DFT results

Ca3Al2P4 (space group C2/c) by DFT (r2SCAN) => electric field gradient (EFG) Vzz at aluminum nuclei 0.67 ×10²¹ V/m², electric field gradient asymmetry η at the aluminum nucleus 0.35, Al quadrupolar coupling constant CQ (absolute value) 2.38 MHz, highest Al NQR frequency 0.697 MHz